Calculated properties

compound  symmetry  theory  remark  result
tetragonal MgSe2Sn  No. 129  PET-OMAD-S (machine-learned potential)  -  cell volume V 377.4 Å³; number of formula units Z 4
tetragonal CuNaO8Re2  No. 82  SevenNet-l3i5 (machine-learned potential)  -  volume of the conventional unit cell 370.0 Å³; number of formula units Z 2; volume per atom 15.42 Å³
Li2ZnO2  P21/c  MACE-MPA-0 (machine-learned potential)  -  volume of the conventional unit cell (20 atoms) 220.0 Å³; volume per atom 11.00 Å³
Sc3ZrTi2Co6  Cmmm  PBEsol  -  volume of the conventional unit cell (Z = 2) 340.9 Å³
triclinic MoTi5  No. 2  r2SCAN  -  unit cell volume 100.8 Å³; number of atoms in the cell 6; volume per atom 16.80 Å³
rhombohedral CoRuZr2  No. 166  HSE06  not the ground state  conventional cell volume (hexagonal axes) 205.5 Å³; number of atoms in the cell 12; volume per atom 17.13 Å³
RbScO2  P63/mmc  r2SCAN  -  unit-cell volume 116.9 Å³; number of formula units Z 2
trigonal Fe2Li2O9Ru2  No. 158  r2SCAN  -  cell volume V (Z = 2) 293.4 Å³
Cd2Fe3Si  R-3m  vdW-DF-cx  -  volume of the conventional unit cell (hexagonal axes) 250.1 Å³; number of atoms in the cell 18; volume per atom 13.89 Å³
trigonal Ir3La2Ru  No. 164  r²SCAN+rVV10  -  conventional cell volume (18 atoms) 338.2 Å³; volume per atom 18.79 Å³
cubic AsRhTh  No. 216  r2SCAN  -  unit cell volume (Z = 4) 274.1 Å³
orthorhombic CoNiSi3W  No. 25  PBEsol  -  unit cell volume 81.13 Å³; number of atoms in the cell 6
orthorhombic CoGeIrSi  No. 31  PBEsol  -  unit cell volume 107.2 Å³; number of formula units Z 2
monoclinic INa2NiO6  No. 14  r²SCAN+U  -  unit-cell volume 221.0 Å³; number of formula units Z 2
hexagonal As2MgPd2Y  No. 194  r2SCAN  -  unit cell volume (Z = 2) 218.8 Å³; volume per atom 18.23 Å³
monoclinic LiMnO2  No. 14  r²SCAN+U+rVV10  -  conventional cell volume (8 atoms) 72.40 Å³; volume per atom 9.050 Å³
beta-InSe  -  rVV10  -  cell volume (Z = 4) 247.1 Å³
tetragonal AgCd8Mg2  No. 123  r2SCAN  -  volume of the unit cell (11 atoms) 237.2 Å³
monoclinic Al2As6Ga5N  No. 8  PBEsol  -  volume of the unit cell (28 atoms) 586.0 Å³; volume per atom 20.93 Å³
triclinic C11H8Cl2N2OS  No. 2  r²SCAN+rVV10  -  unit cell volume (50 atoms) 572.5 Å³; volume per atom 11.45 Å³
monoclinic Co2Ga2Ir  No. 10  LDA  -  cell volume V 119.3 Å³; number of formula units Z 2
Sr3LaAl8  R3m  r2SCAN  -  unit-cell volume (hexagonal axes, 36 atoms) 833.4 Å³
monoclinic AsBe2P3Si2  No. 6  SevenNet-l3i5 (machine-learned potential)  -  unit cell volume 139.0 Å³; number of formula units Z 1
monoclinic Ag2O7Sb2  No. 12  HSE06  -  cell volume V 336.8 Å³; number of atoms in the cell 22; volume per atom 15.31 Å³
Ti3C2  R-3m  r²SCAN+rVV10  -  unit cell volume (hexagonal axes, 15 atoms) 180.2 Å³
orthorhombic Al3LaRu2  No. 63  r2SCAN  -  conventional cell volume (Z = 4) 445.4 Å³; volume per atom 18.56 Å³
monoclinic Ag3Al2AuLa2Mg2  No. 5  TM  -  unit cell volume 439.5 Å³; number of formula units Z 2; volume per atom 21.97 Å³
Cs3BP2  Immm  r²SCAN+rVV10  -  unit-cell volume (Z = 2) 438.7 Å³; volume per atom 36.56 Å³
orthorhombic CuIn2NaSe4  No. 40  r2SCAN  -  unit cell volume (32 atoms) 881.1 Å³
cubic GeSc2Se4  No. 227  r²SCAN+rVV10  -  unit cell volume 1428 Å³; number of formula units Z 8
tetragonal BiGeSbSe4  No. 119  LDA  -  unit-cell volume (Z = 2) 360.8 Å³
cubic PtZn  No. 221  PBEsol  -  unit cell volume 27.95 Å³; number of atoms in the cell 2